Calculated properties

compound & symmetry & theory & minimum Ni–Pd interatomic distance [Å] & minimum Ag–Ag interatomic distance [Å] \\
\hline
Ni$_{4}$Pd$_{5}$Ag & P4/mmm & r²SCAN & 2.58 & 2.73 \\